DFT results

Q: What does r2SCAN meta-GGA give for KAlTe2 in I4/mcm?
A: The net moment per formula unit is 0.00 μB.

Task: estimate the r2SCAN+rVV10 result for BaFe2Te3 in #6.
Answer: net moment per formula unit 0.00 μB